{"compound": "La3Al11", "space_group": "Immm", "system": "(100) surface, ending in La3Al11 over La3Al11", "method": "r2SCAN", "workfunction [eV]": 3.77}
{"compound": "AuNb2C", "space_group": "R-3m, no. 166", "method": "r2SCAN", "bulk modulus [GPa]": 200}
{"compound": "cubic KCl(100)/orthorhombic CsS(101) junction, fit 2", "method": "r2SCAN+rVV10 with HSE06 band edges", "band offset VBM(KCl) − VBM(CsS) [eV]": -2.60, "band offset CBM(KCl) − CBM(CsS) [eV]": 1.29}
{"compound": "PtCo4V2GeSi4", "space_group": "I4mm, no. 107", "method": "PBEsol+DMFT", "largest long-lived d-shell local moment in the paramagnetic state [Bohr magnetons]": 0.405, "largest instantaneous d-shell magnetic moment [Bohr magnetons]": 1.879, "mass enhancement m*/m": 1.423}
{"compound": "Sn4TeS3", "space_group": "Pm, no. 6", "system": "n-type carriers", "method": "HSE06 with spin–orbit coupling", "thermoelectric power at 900 K and a carrier density of 1e+18 cm⁻³ [μV/K]": -130, "thermoelectric power at 900 K and a carrier density of 1e+19 cm⁻³ [μV/K]": -426, "thermoelectric power at 900 K and a carrier density of 1e+20 cm⁻³ [μV/K]": -266, "thermoelectric power at 900 K and a carrier density of 1e+21 cm⁻³ [μV/K]": -122}
{"compound": "RhPtNaO4", "space_group": "Imma, no. 74", "method": "r2SCAN", "electron effective mass along b [m_e]": 0.97, "electron mass parallel to the a-axis [m_e]": 1.2, "effective electron mass in the c direction [m_e]": 2.0}
{"compound": "Cd2K3Cl7", "space_group": "I4/mmm, no. 139", "method": "r2SCAN+rVV10 shifted to the HSE06 gap", "refractive index in the long-wavelength limit": 1.69, "electronic dielectric constant": 2.85, "n at 589 nm": 1.71, "zero-frequency electronic birefringence Δn(0)": 0.003, "optical anisotropy Δn (589 nm)": 0.003, "Abbe coefficient": 36}
{"compound": "TiZrBa2O6", "space_group": "P4mm, no. 99", "system": "Ta_Zr defect, 1/4 substitution", "method": "PBEsol", "substitution energy [eV]": 1.57}
{"compound": "Y3RbF10", "space_group": "Fm-3m, no. 225", "method": "r2SCAN", "highest infrared-active longitudinal optical mode frequency [cm⁻¹]": 543}
{"compound": "α-Al2O3", "system": "Si_Al-Hf_Al associate", "method": "HSE06", "remark": "Hf_Al–Si_Al(-4) can rearrange into a lower defect; some electrons of Hf_Al–Si_Al(-4) may be the host's own; some electrons of Si_Al(-3) may be the host's own", "E_b for (Hf_Al–Si_Al)^{-4} formed from Hf_Al^{-1} + Si_Al^{-3} (positive = bound) [eV]": 2.20}
{"compound": "Cu2ScSi2", "space_group": "I4/mmm, no. 139", "method": "r2SCAN", "C11 [GPa]": 211, "C12 [GPa]": 74.8, "C13 [GPa]": 92.7, "C33 [GPa]": 249, "C44 [GPa]": 89.8, "C66 [GPa]": 62.6}
{"compound": "VMn2F6", "space_group": "P42/mnm, no. 136", "method": "r2SCAN+U", "NN V–F separation [Å]": 2.08, "NN Mn–F separation [Å]": 2.11}